1. ZnCdTe2 [I-42d]: HSE06 + SOC σa/τ (undoped, 900 K) 0.00018 ×10¹⁸ per Ω m s, c-axis electrical conductivity per relaxation time σ/τ of the undoped material at 900 K 0.00018 ×10¹⁸ per Ω m s
2. BiRbS2 [R-3m]: r²SCAN + SOC (remark: The undoped crystal's own electrons and holes change the coefficient by 10 μV/K or more up to 10¹⁸ per cm³ at 900 K, and the second set's often at heavier doping and lower temperature too. Those values hang on the gap, and on giving electrons and holes the same relaxation time. r2SCAN usually makes a gap too narrow. HSE06 gives these bands a gap of 1.49 eV) σa/τ (undoped, 900 K) 0.022 ×10¹⁸ per Ω m s, c-axis electrical conductivity per relaxation time σ/τ of the undoped material at 900 K 0.0015 ×10¹⁸ per Ω m s
3. BiSr3As [Pmmn]: r²SCAN + SOC (remark: The undoped crystal's own electrons and holes change the coefficient by 10 μV/K or more up to 10¹⁹ per cm³ at 900 K, and the second set's often at heavier doping and lower temperature too. Those values hang on the gap, and on giving electrons and holes the same relaxation time. r2SCAN usually makes a gap too narrow. HSE06 gives these bands a gap of 0.89 eV) σa/τ (undoped, 600 K) 0.0018 ×10¹⁸ per Ω m s, σa/τ (undoped, 900 K) 0.048 ×10¹⁸ per Ω m s, intrinsic electrical conductivity in the b direction divided by the relaxation time at 600 K 0.0016 ×10¹⁸ per Ω m s, intrinsic electrical conductivity in the b direction divided by the relaxation time at 900 K 0.039 ×10¹⁸ per Ω m s, c-axis electrical conductivity per relaxation time σ/τ of the undoped material at 600 K 0.0011 ×10¹⁸ per Ω m s, c-axis electrical conductivity per relaxation time σ/τ of the undoped material at 900 K 0.038 ×10¹⁸ per Ω m s
4. AuSiAs [C2]: HSE06 + SOC intrinsic conductivity per unit relaxation time (σ/τ) along the best-conducting principal axis at T = 600 K 0.0083 ×10¹⁸ per Ω m s, intrinsic conductivity per unit relaxation time (σ/τ) along the best-conducting principal axis at T = 900 K 0.22 ×10¹⁸ per Ω m s, undoped σ/τ along the second-best conducting axis at 600 K 0.0034 ×10¹⁸ per Ω m s, undoped σ/τ along the second-best conducting axis at 900 K 0.11 ×10¹⁸ per Ω m s, relaxation-time-normalized conductivity at 600 K (undoped, third-highest principal value) 0.0030 ×10¹⁸ per Ω m s, relaxation-time-normalized conductivity at 900 K (undoped, third-highest principal value) 0.083 ×10¹⁸ per Ω m s